Simulation summary

With GAM, we obtain for CsLiS2 in Imm2 a unit cell volume (8 atoms) of 303.3 Å³.
With HSE06, we obtain for Mg1 S1 Se2 Zn2 in No. 36 a unit cell volume (24 atoms) of 553.5 Å³.
With r2SCAN, we obtain for S2 W1 in No. 136 a unit cell volume (Z = 2) of 110.5 Å³.
With r2SCAN+rVV10, we obtain for Hg1 K2 Te2 in No. 72 a unit cell volume (20 atoms) of 751.8 Å³.
Calculations on Mg2 N4 Sr1 U1 in No. 121 with r2SCAN yield a unit cell volume (Z = 2) of 232.0 Å³.
With r2SCAN+SOC, we obtain for TaMo4 in P-1 a unit cell volume (Z = 1) of 80.20 Å³.
Calculations on Na1 O3 Ta1 in No. 161 with PBE yield a unit cell volume (hexagonal axes) of 366.9 Å³ and a number of atoms in the cell of 30.
Calculations on Cd1 Mg2 Te3 in No. 9 with TM yield a unit cell volume of 804.5 Å³, a number of atoms in the cell of 24 and a volume per atom of 33.52 Å³.
Calculations on Po1 S3 Sr4 in No. 221 with HSE06 yield a unit cell volume of 247.4 Å³ and a number of atoms in the cell of 8.
With SevenNet-0 (machine-learned potential), we obtain for K3LuTa2O8 in P-3m1 a unit cell volume (14 atoms) of 251.6 Å³ and a volume per atom of 17.97 Å³.
Calculations on Li2 Mo1 O4 in No. 173 with PBE yield a unit cell volume (14 atoms) of 252.8 Å³ and a volume per atom of 18.06 Å³.
With BEEF-vdW, we obtain for Cu6 Ga1 in No. 166 a unit cell volume (hexagonal axes, Z = 3) of 267.2 Å³ and a volume per atom of 12.72 Å³.
Calculations on Hf2 Mn3 Nb1 in No. 123 with PBEsol yield a unit cell volume of 88.69 Å³ and a number of formula units Z of 1.
With r2SCAN, we obtain for Fe1 Li1 P1 in No. 129 a unit cell volume of 84.06 Å³, a number of atoms in the cell of 6 and a volume per atom of 14.01 Å³.
With r2SCAN, we obtain for calcium titanate-type MgAl2O4 a unit cell volume of 237.6 Å³ and a number of atoms in the cell of 28.
With r2SCAN, we obtain for Ba1 C3 Si1 in No. 166 a unit cell volume (hexagonal axes) of 489.6 Å³ and a number of formula units Z of 6.